{"compound": "InPt2U2", "space_group": "P4/mbm, no. 127", "method": "DFT-r2SCAN", "electronic density of states at the Fermi level N(EF) [per eV per atom]": 1.02}
{"compound": "Am2CrO4", "space_group": "I4/mmm, no. 139", "method": "r2SCAN+U", "electric field gradient Vzz at Cr [×10²¹ V/m²]": 2.26, "chromium electric field gradient (EFG) asymmetry parameter": 0.03, "Cr NQCC (absolute value) [MHz]": 8.19, "highest Cr NQR frequency [MHz]": 4.10}
{"compound": "CsBa2Mn2H11", "space_group": "I4/mmm", "method": "DFT-r2SCAN", "electronic density of states at the Fermi level N(EF) [per eV per atom]": 0.091}
{"compound": "AgRbTe", "space_group": "P63/mmc, no. 194", "method": "r2SCAN+rVV10 shifted to the HSE06 gap", "refractive index extrapolated to infinite wavelength": 2.49, "high-frequency relative permittivity": 6.19, "refractive index at 589 nm": 2.82, "birefringence Δn at long wavelengths": 0.574, "Δn at 589 nm": 0.888, "threshold energy for direct absorption of 1 per micrometer [eV]": 1.41}
{"compound": "B2Ni8Si", "space_group": "C2/m, no. 12", "method": "DFT-r2SCAN", "unscreened Drude plasma energy [eV]": 3.62, "minimum Drude plasma frequency over polarization directions [eV]": 3.39, "first (lowest) plasmon energy [eV]": 16.51, "Q_LSP (−ε′/ε″) at 633 nm": 0.44, "solar absorptance of an opaque sample [%]": 36, "VLT (10 nm film) [%]": 28}
{"compound": "CrMn8Ti6V", "space_group": "I4/mmm, no. 139", "method": "DFT-HSE06", "mean atomic volume [Å³/atom]": 12.4}
{"compound": "AgCaGe2Pd", "space_group": "I-4m2, no. 119", "system": "(101) slab, top layer Ca, then Pd", "method": "DFT-r2SCAN", "work function Φ [eV]": 2.56}
{"compound": "NiPtZn3", "space_group": "C2/c, no. 15", "method": "DFT-r2SCAN", "plasma frequency [eV]": 6.03, "rms electron group velocity at EF [×10⁵ m/s]": 8.16, "ρλ [×10⁻¹⁶ Ω m²]": 11.4, "ωp,min [eV]": 5.23, "maximum plasma energy ħω_p [eV]": 7.38, "product of bulk resistivity and mean free path (ρ0λ) along the optimal axis [×10⁻¹⁶ Ω m²]": 7.88}
{"compound": "As2Au3Na2Tl", "space_group": "R-3m, no. 166", "method": "DFT-r2SCAN", "Au 5d contribution to N(EF) in states per eV per Au atom": 0.028, "Tl 6s contribution to N(EF) in states per eV per Tl atom": 0.00, "Tl 6p contribution to N(EF) in states per eV per Tl atom": 0.027, "As 4s contribution to N(EF) in states per eV per As atom": 0.00, "As 4p contribution to N(EF) in states per eV per As atom": 0.047}
{"compound": "BBaCuLaO5", "space_group": "P4bm, no. 100", "method": "r2SCAN and HSE06", "remark": "signs depend on the cell's orientation", "piezoelectric stress coefficient e15 [C m⁻²]": 0.22, "piezoelectric stress coefficient e31 [C m⁻²]": 0.15, "piezoelectric stress coefficient e33 [C m⁻²]": 1.33}
{"compound": "CaCuO2", "space_group": "Cmmm", "system": "(111) surface, ending in O over CaCu, O and CaCu, from the bulk band edges", "method": "DFT-r2SCAN", "surface EA [eV]": 3.82}
{"compound": "Ca5Mg3Sr", "space_group": "P63/mcm, no. 193", "method": "DFT-r2SCAN", "interband imaginary permittivity ε″ at 3 eV": 3.3, "interband imaginary permittivity ε″ at 5 eV": 3.1}
{"compound": "MgSr2Zn3", "space_group": "Fmmm, no. 69", "method": "DFT-r2SCAN", "unscreened Drude plasma energy [eV]": 4.69, "minimum Drude plasma frequency over polarization directions [eV]": 4.31, "first (lowest) plasmon energy [eV]": 10.03, "Q_LSP (−ε′/ε″) at 633 nm": 1.6, "solar absorptance of an opaque sample [%]": 27, "VLT (10 nm film) [%]": 53}
{"compound": "Ta2HfAsP2", "space_group": "Amm2", "method": "DFT-r2SCAN", "density [g cm⁻³]": 10.96, "mean nearest-neighbor separation [angstrom]": 2.577, "lattice parameter a [angstrom]": 3.381, "b lattice parameter [angstrom]": 10.30, "lattice constant c [angstrom]": 5.894, "average Hf-site bond length (6 nearest neighbors) [angstrom]": 2.640}
{"compound": "hafnon (hafnium orthosilicate)", "system": "Al incorporated on the Si sublattice adjacent to Ti incorporated on the Hf sublattice", "method": "DFT-HSE06", "transition level ε(-/2-) measured from the VBM [eV]": 4.33, "transition level ε(-/2-) measured down from the CBM [eV]": 2.91, "transition level ε(2-/3-) measured from the VBM [eV]": 6.77, "transition level ε(2-/3-) measured down from the CBM [eV]": 0.47}
{"compound": "In8PoS7Se4", "space_group": "Cm, no. 8", "system": "small pair separation", "method": "DFT-PBEsol", "pair binding energy (negative = bound) [eV]": 0.366}
{"compound": "AuCK", "space_group": "Cmcm, no. 63", "method": "DFT-r2SCAN", "ΔEf [eV/atom]": -0.20}
{"compound": "3R-TaSe2", "space_group": "R3m", "expt.": "density 8.6 g/cm³ (3R)", "method": "r2SCAN+rVV10", "density [g cm⁻³]": 8.38, "E_compound − E_competing phases [meV/atom]": -74, "cohesive energy of the solid [eV/atom]": 5.48}
{"compound": "Cl7CsSc2", "space_group": "P21/m, no. 11", "method": "r2SCAN+rVV10", "theoretical smallest valence-to-conduction band separation at the same k-point [eV]": 3.74}
{"compound": "CSeZr2", "space_group": "R-3m, no. 166", "method": "DFT-r2SCAN", "interband ε2 averaged over 800–2500 nm": 31}
{"compound": "In3Ga2As5", "space_group": "C2", "method": "DFT-HSE06", "theoretical minimum vertical band gap [eV]": 0.682}
{"compound": "AgBaSr", "space_group": "Pbca, no. 61", "method": "DFT-r2SCAN", "electronic density of states at the Fermi level N(EF) [per eV per atom]": 0.84}
{"compound": "Sr2CaB2Se6", "space_group": "C2/m", "method": "DFT-HSE06", "CBM effective mass [m₀]": 0.80}
{"compound": "GaV2", "space_group": "Pnma, no. 62", "method": "DFT-r2SCAN", "ρ × λ (worst axis) [×10⁻¹⁶ Ω m²]": 30.9, "spin polarization of the current [%]": -6}
{"compound": "AsAuO3", "space_group": "C2/m, no. 12", "method": "DFT-r2SCAN", "second-order elastic constant C11 [GPa]": 200, "second-order elastic constant C12 [GPa]": 95.8, "second-order elastic constant C13 [GPa]": 42.3, "second-order elastic constant C22 [GPa]": 222, "second-order elastic constant C23 [GPa]": 34.9, "second-order elastic constant C33 [GPa]": 346}
{"compound": "Na3Tl3HgCl8", "space_group": "R-3m", "method": "r2SCAN+rVV10", "electron effective mass in the ab plane [m₀]": 0.91, "electron effective mass along the c axis [m₀]": 2.1}
{"compound": "Ga2O9Y4", "space_group": "P21/c, no. 14", "system": "O interstitial", "method": "r2SCAN with HSE06 band edges", "ZPL energy for electron capture by the +1 charge state [eV]": 4.45, "Franck–Condon relaxation energy on electron trapping by the +1 charge state [eV]": 1.34, "average phonon energy ⟨ħω⟩ for electron trapping at a defect of charge +1 [meV]": 78, "Huang–Rhys factor S (lower bound, electron capture, q = +1)": 17.3, "classical electron capture barrier ΔEb (initial charge +1) [eV]": 1.79, "luminescence band maximum for radiative capture of an electron by the defect with charge +1 [eV]": 3.10}
{"compound": "alpha-manganese molybdate", "method": "DFT-HSE06", "theoretical energy band gap [eV]": 3.54}
{"compound": "HfRhPtCu", "space_group": "Pmmm", "method": "DFT-r2SCAN", "L* (CIELAB colour)": 82, "a*": -1, "b*": -1, "chroma C*": 1}
{"compound": "TaW4Ir5", "space_group": "P4/mmm", "system": "(110) surface, 7.8 Å film", "method": "DFT-HSE06", "remark": "doubtful: it includes the strain energy of another functional's geometry", "surface energy γ [J/m2]": 3.80}
{"compound": "Pmc21 ScAlN2(110) [wurtzite (10-10)] on P21/c La2SiO5(100)", "method": "r2SCAN+rVV10", "work per unit area to separate the interface into two free surfaces [J/m2]": 1.43, "minimum interfacial distance [angstrom]": 1.87, "interfacial dipole shift [eV]": 0.70}
{"compound": "Cd3MgTe4", "space_group": "P-43m, no. 215", "system": "Mg 2p3/2 level", "method": "DFT-HSE06", "core-level-to-VBM binding energy difference [eV]": 49.56}